First-principles data

Task: estimate the DFT-r2SCAN result for Y substituting for Co at the CoSi2(001)/Si(001) interface with a half monolayer of Co (1.69×10¹⁴/cm²) (remark: another sort of site lies lower; the contact is strongly strained; a lone dopant may differ; an idealized interface; this method failed its lab check).
Answer: energy relative to the main interface site (as an interstitial, in the interior of Si) 4.05 eV, energy relative to the main interface site (in place of Co, in the interface) 0.00 eV, energy relative to the main interface site (as an interstitial, in the interface) -0.67 eV, energy relative to the main interface site (in place of Co, in the interior of CoSi2) 3.74 eV and energy relative to the main interface site (in place of Si, in the interior of CoSi2) 3.17 eV

Q: What does DFT-r2SCAN give for Mg replacing Ge or Si at the interface between Si0.75Ge0.25 and the Si(001) substrate (1.69×10¹⁴/cm²) (remark: the alloy is an ordered stand-in)?
A: The energy relative to the main interface site (in place of Si, in the interior of Si) is 0.25 eV, the energy relative to the main interface site (in place of Si, in the sixth atomic layer of Si) is 0.26 eV, the energy relative to the main interface site (in place of Si, in the third atomic layer of Si) is 0.23 eV, the energy relative to the main interface site (in place of Si, in the second atomic layer of Si) is 0.21 eV, the energy relative to the main interface site (in place of Si, in the first atomic layer of Si) is 0.25 eV and the energy relative to the main interface site (in place of Si, in the first atomic layer of Si0.75Ge0.25) is 0.07 eV.

Task: estimate the DFT-HSE06 result for Sn_Al or Sn_In at the In0.5Al0.5As/InP(001) interface (1.43×10¹⁴/cm²).
Answer: energy relative to the main interface site (in place of In, in the interior of InP) 0.14 eV, energy relative to the main interface site (in place of In, in the first atomic layer of InP) 0.09 eV, energy relative to the main interface site (in place of In, in the second atomic layer of In0.5Al0.5As) 0.00 eV and energy relative to the main interface site (in place of In, in the interior of In0.5Al0.5As) 0.02 eV

Task: estimate the DFT-r2SCAN result for interfacial C occupying an Ge-or-Si site in the NiSi0.5Ge0.5(10-1)/Si0.5Ge0.5(111) contact (1.88×10¹⁴/cm²) (remark: another sort of site lies lower; a nearly equal site gives another shift; an idealized interface; this method failed its lab check).
Answer: energy relative to the main interface site (in place of Ge, in the first atomic layer of NiSi0.5Ge0.5) 0.10 eV, energy relative to the main interface site (in place of Si, in the first atomic layer of NiSi0.5Ge0.5) 0.00 eV, energy relative to the main interface site (in place of Ni, in the interior of NiSi0.5Ge0.5) 0.82 eV, energy relative to the main interface site (in place of Si, in the interior of NiSi0.5Ge0.5) 1.52 eV and energy relative to the main interface site (in place of Ge, in the interior of NiSi0.5Ge0.5) 1.57 eV

Task: estimate the DFT-r2SCAN result for Si(111)/Y3Si5(0001) heterointerface with In atoms occupying Si sites (1.3×10¹⁴/cm²) (remark: a nearly equal site gives another shift; an idealized interface; this method failed its lab check).
Answer: energy relative to the main interface site (in place of Si, in the interior of Si) 0.97 eV, energy relative to the main interface site (in place of Si, in the sixth atomic layer of Si) 0.84 eV, energy relative to the main interface site (in place of Si, in the third atomic layer of Si) 0.58 eV, energy relative to the main interface site (in place of Si, in the second atomic layer of Si) 0.00 eV, energy relative to the main interface site (in place of Si, in the first atomic layer of Si) 0.18 eV and energy relative to the main interface site (in place of Si, in the second atomic layer of Y3Si5) 0.10 eV

Task: estimate the DFT-r2SCAN result for Ge on (001)-oriented Si0.25Ge0.75 with Zn occupying Ge or Si lattice sites at the interface (1.59×10¹⁴/cm²) (remark: the alloy is an ordered stand-in).
Answer: energy relative to the main interface site (in place of Ge, in the interior of Si0.25Ge0.75) 0.19 eV, energy relative to the main interface site (in place of Si, in the interior of Si0.25Ge0.75) 0.16 eV, energy relative to the main interface site (in place of Si, in the sixth atomic layer of Si0.25Ge0.75) 0.16 eV, energy relative to the main interface site (in place of Si, in the third atomic layer of Si0.25Ge0.75) 0.14 eV, energy relative to the main interface site (in place of Si, in the second atomic layer of Si0.25Ge0.75) 0.12 eV and energy relative to the main interface site (in place of Ge, in the first atomic layer of Si0.25Ge0.75) 0.12 eV

Task: estimate the DFT-HSE06 result for substitutional Sc on the Ni site at the NiSi2(110)/Si(110) interface (1.59×10¹⁴/cm²) (remark: another sort of site lies lower; a lone dopant may differ; an idealized interface; the same calculation in r2SCAN failed its lab check).
Answer: energy relative to the main interface site (in place of Ni, in the first atomic layer of NiSi2) 0.00 eV, energy relative to the main interface site (in place of Si, in the first atomic layer of NiSi2) -1.87 eV and energy relative to the main interface site (in place of Ni, in the interior of NiSi2) 1.29 eV

Q: What does DFT-HSE06 give for Si(111)/NiSi(100) heterointerface with C atoms occupying Si sites (1.3×10¹⁴/cm²) (remark: another sort of site lies lower; the contact is strongly strained; an idealized interface; the same calculation in r2SCAN failed its lab check)?
A: The energy relative to the main interface site (in place of Si, in the interior of Si) is 0.29 eV, the energy relative to the main interface site (in place of Si, in the third atomic layer of Si) is 0.14 eV, the energy relative to the main interface site (in place of Si, in the second atomic layer of Si) is 0.00 eV, the energy relative to the main interface site (as an interstitial, in the interface) is -0.36 eV and the energy relative to the main interface site (in place of Si, in the interior of NiSi) is 2.61 eV.

Q: What does DFT-HSE06 give for Ni impurity at the Ti site of the TiSi(111)/Si(001) heterointerface (1.12×10¹⁴/cm²) (remark: another sort of site lies lower; an idealized interface; the same calculation in r2SCAN failed its lab check)?
A: The energy relative to the main interface site (in place of Si, in the first atomic layer of Si) is -0.66 eV, the energy relative to the main interface site (in place of Ti, in the second atomic layer of TiSi) is 0.00 eV and the energy relative to the main interface site (in place of Ti, in the interior of TiSi) is 1.01 eV.

Q: What does DFT-r2SCAN give for Al in place of Si at the interface of TiN(001) on Si(001) (1.35×10¹⁴ per cm²) (remark: an idealized interface; this method failed its lab check)?
A: The energy relative to the main interface site (in place of Si, in the interior of Si) is 1.72 eV, the energy relative to the main interface site (in place of Si, in the seventh atomic layer of Si) is 1.66 eV, the energy relative to the main interface site (in place of Si, in the third atomic layer of Si) is 1.09 eV, the energy relative to the main interface site (in place of Si, in the second atomic layer of Si) is 0.89 eV and the energy relative to the main interface site (in place of Si, in the first atomic layer of Si) is 0.00 eV.

Task: estimate the DFT-HSE06 result for platinum contact on GaN, Pt(311)/GaN(10-10), with carbon on the nitrogen site at the interface (2.02×10¹⁴/cm²) (remark: this method puts another site lower; an idealized interface; the same calculation in r2SCAN failed its lab check on Si and Ge).
Answer: energy relative to the main interface site (in place of N, in the third atomic layer of GaN) 1.26 eV and energy relative to the main interface site (in place of N, in the first atomic layer of GaN) -0.07 eV